| formula | symmetry | functional | formation energy per atom [eV per atom] |
|---|---|---|---|
| Ti<sub>8</sub>ON<sub>3</sub> | Cmmm | r²SCAN | -1.58 |